Computed values

CaHfSb2 [R-3m] / hybrid DFT (HSE06) / computed electronic band gap 0.00 eV
InPRu2 [Pmmn] / DFT (r2SCAN) / P 3p orbital occupancy per atom 3.2 / band center ε_3p − EF of occupied P states -5.58 eV